DFT results

Compound, Symmetry, Method, CIE L*, CIE 1976 a* coordinate, b* coordinate in CIELAB colour space, Chroma (C*_ab)
Ca₂GaSn, "P2₁/m, #11", r2SCAN meta-GGA, 74, 1, 1, 1
Hf₂Zr₂N₃, "C2/m, #12", r2SCAN meta-GGA, 82, -2, 6, 6
TiRh₅Ga₂, "I4/mmm, #139", r2SCAN meta-GGA, 83, 1, -3, 3
HfAlSi, "Cmcm, #63", r2SCAN meta-GGA, 75, 0.00, -5, 5
Al8Ge, I4/mmm, r2SCAN meta-GGA, 96, 0.00, -1, 1
RhIrGaAl, "P4mm, #99", r2SCAN meta-GGA, 72, 1, 1, 2
PtAu5Zn6, Immm, r2SCAN meta-GGA, 85, 10, 10, 14
Sr2NiGa7, P-4m2, r2SCAN meta-GGA, 82, 0.00, 5, 5
HfAgGa, "P6̄m2, #187", r2SCAN meta-GGA, 76, 4, 5, 7
YCu₄Zn₈, "I4/mmm, #139", r2SCAN meta-GGA, 84, 0.00, 11, 11
Hf₆PtBi₂, "P6̄2m, #189", r2SCAN meta-GGA, 78, 1, 4, 4
PdAu₂Ga₆, "Immm, #71", r2SCAN meta-GGA, 80, 7, -9, 11